DFT results

MgIn2 (Cmcm); r2SCAN meta-GGA; small-sphere absorption in water over the 400–700 nm range: 3.5 μm²/μm³; small-sphere absorption in water over the 700–1350 nm range: 0.86 μm²/μm³
Bi2O2S (Pnnm); r2SCAN meta-GGA; phonon free energy Fph(50 K): 39 meV atom⁻¹; phonon free energy Fph(100 K): 34 meV atom⁻¹; phonon free energy Fph(200 K): 13 meV atom⁻¹; phonon free energy Fph(298 K): -16 meV atom⁻¹; phonon free energy Fph(600 K): -149 meV atom⁻¹; phonon free energy Fph(1000 K): -383 meV atom⁻¹
F-43m indium phosphide (111)A/P-6m2 indium monoselenide (0001), fit 2; r2SCAN+rVV10 with HSE06 band edges; barrier height for holes going from the film to the substrate: 0.838 eV; barrier height for electrons going from the substrate to the film: 1.12 eV
Y3CrO6 (R-3); r2SCAN+U shifted to the HSE06 gap; threshold energy for direct absorption of 1 per micrometer: 5.02 eV; theoretical absorption onset relative to the band gap: 0.17 eV; threshold energy for direct absorption of 10 per micrometer: 6.30 eV; α_dir(589 nm): 0.00 per μm; η_max of an ideal 0.5 μm thick solar cell (direct transitions only): 0.0 %